Calculated properties

At the TPSS level, Al<sub>3</sub>AsSb<sub>2</sub> (space group I-4m2, #119) shows a volume of the conventional unit cell (Z = 2) of 330.8 Å³.
At the GGA-PBEsol level, RhCo (space group P3m1) shows a cell volume of 48.54 Å³ and a number of formula units Z of 2.
At the r²SCAN+rVV10 level, TmPaSe<sub>4</sub> (space group C2/m, #12) shows a unit-cell volume (12 atoms) of 354.1 Å³.
According to PET-MAD-S 1.6 (machine-learned potential), Y5PdTe4 (space group I4/m) has a volume of the unit cell of 584.9 Å³, a number of atoms in the cell of 20 and a volume per atom of 29.24 Å³.
At the r²SCAN+rVV10 level, Ca2Lu2CSb2 (space group I4/mmm) shows a volume of the unit cell of 350.3 Å³ and a number of formula units Z of 2.
At the EAM (force field) level, ZrPt<sub>2</sub>Cu (space group I4/mmm, #139) (remark: doubtful: it relaxed to a cell whose proportions differ from the given one's by over 8%) shows a cell volume of 126.4 Å³, a number of formula units Z of 2 and a volume per atom of 15.80 Å³.
According to r²SCANh, Li<sub>3</sub>Ta<sub>3</sub>OS<sub>2</sub>F<sub>12</sub> (space group P4/n, #85) has a conventional cell volume of 662.8 Å³ and a number of formula units Z of 2.
At the PBEsol+D3(BJ) level, Cd<sub>3</sub>Zn<sub>5</sub>Te<sub>8</sub> (space group R3m, #160) shows a volume of the unit cell (hexagonal axes) of 1429 Å³ and a number of formula units Z of 3.
At the r²SCAN level, Cu<sub>2</sub>GeTeSe<sub>2</sub> (space group Imm2, #44) shows a unit-cell volume of 278.2 Å³ and a number of formula units Z of 2.
At the GGA-PBEsol level, Cu<sub>3</sub>PSb (space group Pmm2, #25) shows a unit cell volume of 82.52 Å³ and a number of atoms in the cell of 5.
According to GGA-PBEsol, chalcopyrite MgGeSb<sub>2</sub> has a unit cell volume (16 atoms) of 498.9 Å³.
At the GGA-PBEsol level, Sr<sub>3</sub>ZrHf<sub>2</sub>O<sub>9</sub> (space group P4/mmm, #123) shows a unit cell volume of 208.9 Å³ and a number of formula units Z of 1.
At the MS-B86bl level, CoMn (space group Pm-3m, #221) shows a unit cell volume (Z = 1) of 22.87 Å³.
At the GGA-PBEsol level, HfTiMoPd (space group F-43m, #216) shows a unit-cell volume of 260.2 Å³ and a number of atoms in the cell of 16.
At the MACE-MPA-0+D3(BJ) (machine-learned potential) level, Cd<sub>4</sub>Zn<sub>3</sub>HgSe<sub>4</sub>Te<sub>4</sub> (space group Cm, #8) shows a unit cell volume of 947.3 Å³, a number of formula units Z of 2 and a volume per atom of 29.60 Å³.
According to r²SCAN, GdO(OH) (space group P2<sub>1</sub>/m, #11) has a cell volume of 92.80 Å³ and a number of atoms in the cell of 8.
At the optB86b-vdW level, Y<sub>4</sub>PdBr<sub>5</sub> (space group C2/m, #12) shows a cell volume (20 atoms) of 581.6 Å³.
At the r²SCAN+rVV10 level, Sr<sub>2</sub>CePaP<sub>4</sub> (space group P2/m, #10) shows a cell volume V (8 atoms) of 211.2 Å³ and a volume per atom of 26.40 Å³.
At the r²SCAN level, Hf4Ta3Mo4Os (space group R3m) shows a volume of the conventional unit cell (hexagonal axes, 36 atoms) of 663.5 Å³ and a volume per atom of 18.43 Å³.
At the r²SCAN+U level, Ni<sub>3</sub>HfO<sub>5</sub> (space group Pmma, #51) shows a unit cell volume (Z = 8) of 774.0 Å³.
According to GGA-PBEsol, KPb<sub>2</sub> (space group Imma, #74) has a unit-cell volume of 421.1 Å³ and a number of formula units Z of 4.
At the r²SCAN level, RuRh<sub>2</sub>Pd<sub>2</sub> (space group P-3m1, #164) shows a conventional cell volume (Z = 1) of 70.80 Å³.
According to DFT-LDA, CaScSiH (space group P-6m2, #187) has a unit cell volume (4 atoms) of 71.57 Å³ and a volume per atom of 17.89 Å³.
At the DFT-LDA level, HfTiSiGeO<sub>8</sub> (space group I-4m2, #119) shows a cell volume V of 248.9 Å³, a number of formula units Z of 2 and a volume per atom of 10.37 Å³.